DFT results

crystal  space group  theory  result
WSn₃Se₈  P2/m  rev-vdW-DF2  unit-cell volume 302.1 Å³; number of formula units Z 1; volume per atom 25.18 Å³
chromium disilicide (CrSi₂)  I4/mmm  LDA  cell volume V 68.22 Å³; number of formula units Z 2
Ni₃PdZn₈  Pm3̄m  r2SCAN  unit cell volume (Z = 1) 182.2 Å³
Cs₂ThCl₄IBr  Cm  SevenNet-0+D3(BJ) (machine-learned potential)  cell volume V 660.6 Å³; number of atoms in the cell 18; volume per atom 36.70 Å³
Mg5ZnCl12  C2/m  r2SCAN+rVV10  unit cell volume 788.4 Å³; number of formula units Z 2; volume per atom 21.90 Å³
ordered GeS₀.₂₅Te₀.₇₅  Pm  rev-vdW-DF2  conventional cell volume 211.5 Å³; number of atoms in the cell 8
aluminum niobate (AlNbO₄)  I4₁md  r2SCAN  volume of the unit cell 247.2 Å³; number of atoms in the cell 24
cadmium carbonate (CdCO₃)  Pnma  PBE  conventional cell volume (Z = 4) 248.4 Å³; volume per atom 12.42 Å³
AlTiSe3  P21/m  r2SCAN+rVV10  volume of the unit cell (Z = 2) 229.5 Å³
Ba₂PbBi₂  Cmc2₁  LDA  volume of the conventional unit cell 766.8 Å³; number of formula units Z 4
Sr₂FeCrO₆  P1  r2SCAN+U  unit cell volume (10 atoms) 115.5 Å³
anatase-type tin dioxide  -  PBEsol  unit cell volume 165.4 Å³; number of atoms in the cell 12
Cs₂AuGaI₆  P4/mmm  r2SCAN  unit cell volume 395.6 Å³; number of atoms in the cell 10
lithium tungstate-I  -  MS2  unit cell volume (hexagonal axes) 1696 Å³; number of atoms in the cell 126
Sc₂AlN  C2/c  r2SCAN  volume of the conventional unit cell (Z = 12) 774.2 Å³
Ba₂SiGeO₆  P2₁  HSE06  unit cell volume 334.0 Å³; number of formula units Z 2
K₃Ce₂AcS₆  C2/m  r2SCAN+rVV10  unit cell volume 692.9 Å³; number of formula units Z 2
ordered Al₀.₂₅In₀.₇₅N  P4̄3m  r2SCAN+D4  unit cell volume 112.1 Å³; number of atoms in the cell 8; volume per atom 14.01 Å³
clinoferrosilite (ferrous metasilicate)  -  r2SCAN+U  volume of the unit cell 441.2 Å³; number of atoms in the cell 40
fcc platinum  -  PBEsol  unit cell volume (4 atoms) 60.06 Å³; volume per atom 15.02 Å³
Nb₂AlC MAX phase  P6₃/mmc  PET-OMat-S (machine-learned potential)  volume of the conventional unit cell 118.6 Å³; number of atoms in the cell 8; volume per atom 14.82 Å³
RbCu₂SiS₂F₃  P4̄  HSE06  unit-cell volume (18 atoms) 450.7 Å³; volume per atom 25.04 Å³
tin diselenide (SnSe₂)  P2₁/c  HSE06+D3  unit cell volume 711.8 Å³; number of formula units Z 8; volume per atom 29.66 Å³
Ag₂Te₄IBr  P1  r2SCAN+rVV10  unit cell volume 261.0 Å³; number of formula units Z 1
Sc₂GaAlS₆  Cm  LDA  volume of the conventional unit cell 382.7 Å³; number of atoms in the cell 20; volume per atom 19.13 Å³
cadmium metasilicate (CdSiO₃)  C2/m  PBE  volume of the unit cell 223.3 Å³; number of atoms in the cell 20
Li₄Sr₂AsPH₂  Amm2  TM  unit cell volume (Z = 2) 323.4 Å³
Ca₈Rh  Fm3̄m  HSE06  cell volume V 1434 Å³; number of formula units Z 4; volume per atom 39.84 Å³
La₂FeCoO₆  P1̄  PET-OMat-S (machine-learned potential)  unit cell volume (10 atoms) 117.9 Å³
HfCu₄ZnAl₂  P4/mmm  r2SCAN+SOC  volume of the conventional unit cell (Z = 1) 110.6 Å³; volume per atom 13.82 Å³
SnSbTeSe₂  P2₁/m  r2SCAN+rVV10  unit cell volume 307.3 Å³; number of atoms in the cell 10
Sc3InO  Pm-3m  BEEF-vdW  volume of the unit cell (Z = 1) 89.04 Å³; volume per atom 17.81 Å³